{"compound": "tetragonal Ba2Cu4BiSb3", "space_group": "No. 115", "system": "121Sb Mössbauer spectrum", "method": "r2SCAN", "mean IS (vs. InSb) [mm/s]": 0.61}
{"compound": "orthorhombic Ba3Pd4Sb4", "space_group": "No. 47", "system": "121Sb Mössbauer spectrum", "method": "r2SCAN+rVV10", "mean IS (vs. InSb) [mm/s]": 0.96}
{"compound": "tetragonal La2Ni3RuSb4", "space_group": "No. 115", "system": "121Sb Mössbauer spectrum", "method": "r2SCAN", "mean IS (vs. InSb) [mm/s]": 1.29}
{"compound": "rhombohedral Bi2Sb2Te3Se3", "space_group": "No. 160", "system": "121Sb Mössbauer spectrum", "method": "r2SCAN+rVV10", "mean IS (vs. InSb) [mm/s]": -6.63}
{"compound": "monoclinic NaSb2F7·H2O", "space_group": "No. 14", "system": "121Sb Mössbauer spectrum", "method": "r2SCAN", "mean IS (vs. InSb) [mm/s]": -6.21}
{"compound": "Sr2Sb2O5", "space_group": "Pnma", "system": "121Sb Mössbauer spectrum", "method": "r2SCAN", "mean IS (vs. InSb) [mm/s]": -1.02}
{"compound": "tetragonal CoNi12Sb3", "space_group": "No. 123", "system": "121Sb Mössbauer spectrum", "method": "r2SCAN", "mean IS (vs. InSb) [mm/s]": 3.01}
{"compound": "tetragonal BaRhCuSb2", "space_group": "No. 129", "system": "121Sb Mössbauer spectrum", "method": "r2SCAN", "mean IS (vs. InSb) [mm/s]": 0.33}